Calculations on AsBiGe2P2Sn2Zn2 (space group P1, no. 1) ((2+2) SL) with HISS yield an atomic volume of 23.1 Å3/atom.
Calculations on hole-type charge carriers in Al2SSi (space group I-42d, no. 122) with HSE06 + spin-orbit coupling yield a Seebeck coefficient α for a doping density of 1e+18/cm³ at 900 K of 811 uV/K, a Seebeck coefficient α for a doping density of 1e+19/cm³ at 900 K of 613 uV/K, a Seebeck coefficient α for a doping density of 1e+20/cm³ at 900 K of 416 uV/K and a Seebeck coefficient α for a doping density of 1e+21/cm³ at 900 K of 227 uV/K.